orthorhombic Fe5Co2Ni in Cmm2 (+1% uniaxial strain along [100]) was studied in r2SCAN meta-GGA, where its density of states within about 0.2 eV of the Fermi energy equals 0.658 states/eV per atom, its spin polarisation of the electronic states near the Fermi level equals -60.10 % and its maximum local spin moment equals 2.732 Bohr magnetons.
orthorhombic BaHo2NiO5 in Immm was studied in r2SCAN meta-GGA, where its average nickel spin moment with its induced spin polarisation included equals 1.9 Bohr magnetons.
Within r2SCAN meta-GGA, monoclinic Rb3ZrF7 in Cm is found to have an effective mass of holes in the b direction of 24 m_e and a hole mass 9° off the a-axis of 24 m_e.
BaZn3(BO3)2F2 in P-3 (at 300 K) was studied in r2SCAN meta-GGA, where its frequency below which phonons contribute 50% of κL equals 56 cm⁻¹ and its frequency below which phonons contribute 90% of κL equals 186 cm⁻¹.